Computed values

Compound; Space group; System; Theory; Remark; Result
Ca2Mg3InZn4; C222; -; LDA; -; density of states N(E) averaged over approximately EF ± 0.4 eV 0.504 states/eV per atom
NbMo2SSe5; -; neutral point defect V_Se (site 1 of 5) in a sheet, 27 atoms per supercell; rev-vdW-DF2; -; density of states N(E) averaged over approximately EF ± 0.4 eV 0.364 states/eV per atom
La6Bi3PSe2; C2/m; -; r²SCAN; -; density of states N(E) averaged over approximately EF ± 0.4 eV 0.377 states/eV per atom
B1-MoN; Fm-3m; -; PBEsol+SOC; -; density of states N(E) averaged over approximately EF ± 0.4 eV 0.791 states/eV per atom
MgFePdPt; Pmmm; (1,1) superlattice; TPSS; -; "density of states N(E) averaged over approximately EF ± 0.4 eV 0.556 states/eV per atom; spin polarization near the Fermi level -58.84 %; largest atomic spin magnetic moment 3.208 μB"
Bi3Se4; R-3m; point defect S_Se (6-fold site), substitution level 1/16; r2SCAN+D3(BJ); -; density of states N(E) averaged over approximately EF ± 0.4 eV 0.351 states/eV per atom
Pd3In2S2; R-3m; point defect Se_S, substitution level 1/8; SG4; -; density of states N(E) averaged over approximately EF ± 0.4 eV 0.425 states/eV per atom
CaIn5O8; F-43m; Zn substituting for In (4-fold site), 1 in 20; TM; doubtful: the k-mesh, or the interpolation on it, may be too coarse; density of states N(E) averaged over approximately EF ± 0.4 eV 0.081 states/eV per atom
Ir3SiO8; Immm; -; HSE06; -; density of states N(E) averaged over approximately EF ± 0.4 eV 0.255 states/eV per atom
W2N3; P63/mmc; Cr substituting for W, 1 in 16; MS-PBEl; -; density of states N(E) averaged over approximately EF ± 0.4 eV 0.385 states/eV per atom
Ta3Si5C8; Pm; B substituting for Si (site 3 of 5), 1 in 10; HSEsol; doubtful: the cell isn't fully relaxed; density of states N(E) averaged over approximately EF ± 0.4 eV 0.246 states/eV per atom
Ba4PdZn3; Pmm2; point defect Hg_Zn (site 3 of 3), substitution level 1/12; PBEsol; -; density of states N(E) averaged over approximately EF ± 0.4 eV 0.843 states/eV per atom
La4Ag3Au; P4/mmm; -; PBEsol; -; density of states N(E) averaged over approximately EF ± 0.4 eV 1.032 states/eV per atom
YRhSb; F-43m; point defect Lu_Y, substitution level 1/8; rMS-RPBEl; -; density of states N(E) averaged over approximately EF ± 0.4 eV 0.880 states/eV per atom
Sb2GaP3; R3; keeping the In2GaP3 lattice; SCAN; -; density of states N(E) averaged over approximately EF ± 0.4 eV 0.410 states/eV per atom
Zr4PtCu; P4/mmm; -; HISS; -; density of states N(E) averaged over approximately EF ± 0.4 eV 0.484 states/eV per atom
Ti3Mo3Al2; R32; -; HSE06; -; density of states N(E) averaged over approximately EF ± 0.4 eV 0.673 states/eV per atom
ordered Ta0.5Nb0.5V5; C2/m; -; mBEEF; -; density of states N(E) averaged over approximately EF ± 0.4 eV 1.586 states/eV per atom
Zr4HfCrN6; C2/m; -; WC; -; "density of states N(E) averaged over approximately EF ± 0.4 eV 0.320 states/eV per atom; spin polarization near the Fermi level -14.37 %; largest atomic spin magnetic moment 1.542 μB"
V5Rh6Ni; Immm; -3% strain along [100], no Poisson relaxation; PBEsol; -; "density of states N(E) averaged over approximately EF ± 0.4 eV 0.967 states/eV per atom; ΔE vs. the undeformed cell 13.28 meV atom⁻¹; tension-positive uniaxial stress -11.25 GPa"
Y3PSb2; I4/mmm; -; LDA; -; density of states N(E) averaged over approximately EF ± 0.4 eV 0.160 states/eV per atom
Co6HfSi4; P-6m2; -; PBEsol; -; density of states N(E) averaged over approximately EF ± 0.4 eV 0.633 states/eV per atom
Hf2TiZr6Ag3; Cmmm; -; WC; -; density of states N(E) averaged over approximately EF ± 0.4 eV 0.892 states/eV per atom
CuAl2Ru2; P2/c; (2,2) superlattice; r²SCAN; -; density of states N(E) averaged over approximately EF ± 0.4 eV 0.610 states/eV per atom
ordered MoReS1.5Te2.5; P3m1; at p = 0.5 GPa; rVV10; -; "density of states N(E) averaged over approximately EF ± 0.4 eV 0.496 states/eV per atom; spin polarization near the Fermi level 4.03 %; largest atomic spin magnetic moment 0.208 μB"
W4Mo3CrC8; Amm2; -; optB86b-vdW; -; density of states N(E) averaged over approximately EF ± 0.4 eV 0.221 states/eV per atom
CoPdNi6Ge4; P4mm; (2,2) superlattice; EV93; -; density of states N(E) averaged over approximately EF ± 0.4 eV 0.502 states/eV per atom
VHf2TaC4; R-3m; -; HSE12; -; density of states N(E) averaged over approximately EF ± 0.4 eV 0.235 states/eV per atom
HfZrTaSe6; -; neutral point defect V_Hf in a sheet, 36 atoms per supercell; r2SCAN-L; -; density of states N(E) averaged over approximately EF ± 0.4 eV 0.101 states/eV per atom
CrB-type ZrAl; Cmcm; point defect Na_Zr, substitution level 1/12; PBEsol; -; density of states N(E) averaged over approximately EF ± 0.4 eV 0.765 states/eV per atom
Ag5Si; Amm2; -; HSE12; -; density of states N(E) averaged over approximately EF ± 0.4 eV 0.271 states/eV per atom
K2NaYb3S6; C2/m; -; r²SCAN; doubtful: a missing or small moment may come from starting with too little spin, or none; density of states N(E) averaged over approximately EF ± 0.4 eV 2.662 states/eV per atom